{"compound": "I4̄2d ZnSnSb₂ (110) on an I4̄2d CuInTe₂ (110) substrate", "method": "r2SCAN+rVV10", "remark": "not checked against measurements", "VBO (ZnSnSb₂ relative to CuInTe₂) [eV]": 0.20, "CBO (ZnSnSb₂ relative to CuInTe₂) [eV]": -0.03}
{"compound": "ordered GaTe₀.₅S₀.₅", "space_group": "P3̄m1, trigonal", "system": "2D sheet, 4-layer slab", "method": "HSE06+D3", "conduction band minimum below the vacuum level [eV]": 4.19}
{"compound": "Mg₄In", "space_group": "I4/m, tetragonal", "method": "DFT-r2SCAN", "Vzz at the Mg nucleus [×10²¹ V/m²]": 0.24, "Mg quadrupolar asymmetry parameter ηQ": 0.87, "magnitude of CQ(Mg) [MHz]": 1.14, "highest pure quadrupole resonance frequency of magnesium [MHz]": 0.308, "Vzz at the In nucleus [×10²¹ V/m²]": -2.51, "In quadrupolar asymmetry parameter ηQ": 0.00}
{"compound": "F4̄3m ZnSe (100) on an I4̄2d ZnSiAs₂ (100) substrate, lattice match 3", "method": "r2SCAN+rVV10", "remark": "not checked against measurements", "VBO (ZnSe relative to ZnSiAs₂) [eV]": -0.41, "CBO (ZnSe relative to ZnSiAs₂) [eV]": 0.04}